Q: What does EV93 give for BaSiS3 (C2/m)?
A: The electron effective mass is 0.81 m_e.